With r2SCAN+rVV10, we obtain for Ag6 Nb1 S8 Ta1 (space group P-4m2) (T/K = 300) a median mean free path (MFP) of heat-conducting phonons of 44 nm, a median phonon group velocity (heat-carrying modes) of 1.6 km s⁻¹ and a κ-weighted median phonon relaxation time of 24 ps.
Calculations on CdIn2S4 (space group Fd-3m) with BLYP yield a formation energy from the elements of -0.60 eV per atom.
Calculations on the O4 V1 Zr1(11-1) surface (space group P2/c) (terminated by O over 2 O) with r2SCAN+U yield an outward relaxation of surface O atoms relative to the slab center of 0.07 angstrom.
Calculations on I4/mmm La2BiO2(101) on F-43m GaP(100) with r2SCAN+rVV10 (remark: this method failed a lab check: work of separation) yield a work per unit area to separate the interface into two free surfaces of 1.12 J/m².